Simulation summary

Task: estimate the r2SCAN result for CoTi2VO6 (space group R3).
Answer: net moment per formula unit 0.00 μB

Q: What does PBEsol+SOC give for monoclinic Au7Mn5 (space group C2/m) (remark: another spin order may be lower)?
A: The net moment per formula unit is 20.67 μB.

Q: What does r2SCAN give for rhombohedral MnBaF6 (space group R-3m) (remark: the magnetic order is undecided)?
A: The net moment per formula unit is 0.00 μB.

Task: estimate the PBEsol result for tetragonal HfTi2BaO6 (space group I-42m) (remark: another spin order may be lower).
Answer: net moment per formula unit 1.97 μB

Task: estimate the r2SCAN result for orthorhombic AlCr4B4 (space group Immm).
Answer: net moment per formula unit 0.00 μB

Task: estimate the HSE06 result for monoclinic TiScNa2S4 (space group P2/m) (remark: other calculations of this phase find no net moment).
Answer: net moment per formula unit 1.00 μB

Q: What does r2SCAN give for tetragonal BiSnW12Ta9 (space group I4/mmm)?
A: The net moment per formula unit is 0.00 μB.

Task: estimate the HSE06 result for monoclinic V8ZnCa7O16 (space group C2/m).
Answer: net moment per formula unit 0.00 μB

Q: What does HSE06 give for monoclinic PdFeOCl3 (space group P21/m)?
A: The net moment per formula unit is 0.00 μB.

Task: estimate the PBEsol result for cubic AlMn2Ta (space group Fm-3m).
Answer: net moment per formula unit 1.99 μB

Q: What does HISS give for KNa2CrO4 (space group I-42m) (remark: other calculations of this phase find no net moment)?
A: The net moment per formula unit is 1.00 μB.

Q: What does PBE0 give for triclinic HfRbF5 (space group P-1)?
A: The net moment per formula unit is 0.00 μB.

Task: estimate the r2SCAN+rVV10 result for hexagonal MoN2 (space group P-6m2).
Answer: net moment per formula unit 0.00 μB

Q: What does SCAN give for tetragonal TcRuO4 (space group P-421m)?
A: The net moment per formula unit is 0.00 μB.

Task: estimate the r2SCAN result for monoclinic SnZnLi2Se4 (space group Pc).
Answer: net moment per formula unit 0.00 μB

Q: What does r2SCAN+rVV10 give for tetragonal RuZr4As (space group I422)?
A: The net moment per formula unit is 0.00 μB.